{"compound": "W3MoO12", "space_group": "Amm2", "method": "PBEsol", "unit cell volume [Å³]": 445.7, "number of formula units Z": 2}
{"compound": "Zn8SSe7", "space_group": "P3m1", "method": "PBEsol", "volume of the unit cell [Å³]": 350.5, "number of atoms in the cell": 16, "volume per atom [Å³]": 21.91}
{"compound": "InGaSe₃", "space_group": "R3m", "method": "r2SCAN+rVV10", "conventional cell volume (hexagonal axes, Z = 3) [Å³]": 381.0, "volume per atom [Å³]": 25.40}
{"compound": "Na₂(NO₃)Br", "space_group": "Pnma", "method": "r2SCAN+rVV10", "unit-cell volume (Z = 4) [Å³]": 451.4}
{"compound": "Ag₂HgSnSe₂S₂", "space_group": "C2", "method": "HSE06", "volume of the unit cell [Å³]": 424.6, "number of formula units Z": 2}
{"compound": "NaLaSn2O6", "space_group": "I-42m", "method": "PBE", "unit cell volume [Å³]": 266.3, "number of formula units Z": 2}
{"compound": "Sn₂BiNbO₆", "space_group": "R3", "method": "rVV10", "volume of the unit cell (hexagonal axes, 30 atoms) [Å³]": 534.3}
{"compound": "LaPt₂Ge₂", "space_group": "P4/nmm", "method": "PBEsol", "conventional cell volume (10 atoms) [Å³]": 190.4, "volume per atom [Å³]": 19.04}